We ran optB86b-vdW on NaZnP (P4/nmm) and found that its unit cell volume (Z = 2) is 111.7 Å³.
We ran PBEsol on Ti5In (Cmmm) and found that its conventional cell volume is 206.4 Å³, its number of atoms in the cell is 12 and its volume per atom is 17.20 Å³.
We ran PBEsol on ordered Zn0.25Cd0.75O (P-43m) and found that its unit-cell volume (8 atoms) is 120.4 Å³.
When PbCd6HgSe8 (Pm) is calculated with PBEsol, the unit cell volume is 471.6 Å³ and the number of formula units Z is 1.
We ran PET-OMat-S (machine-learned potential) on HfMoN2 (P-6m2) and found that its unit cell volume (Z = 1) is 50.48 Å³ and its volume per atom is 12.62 Å³.
When KLaTi2O6 (Amm2) is calculated with SevenNet-0 (machine-learned potential), the unit-cell volume (20 atoms) is 246.7 Å³.
We ran r²SCAN on YAgO2 (R-3m) and found that its unit cell volume (hexagonal axes, Z = 3) is 197.9 Å³.
We ran r2SCAN+U on PbMnSbO6 (P312) and found that its volume of the conventional unit cell (9 atoms) is 112.8 Å³.
We ran MN15 on Cu3PSSe3 (Cm) and found that its unit cell volume (Z = 2) is 317.6 Å³.
We ran r²SCAN on hcp Re and found that its volume of the unit cell (2 atoms) is 29.40 Å³.
When NpF3 (P63/mmc) is calculated with r²SCAN, the volume of the unit cell (8 atoms) is 107.0 Å³.
When quaternary Heusler VFeCoAl (F-43m) is calculated with r²SCAN, the cell volume V (Z = 4) is 188.3 Å³.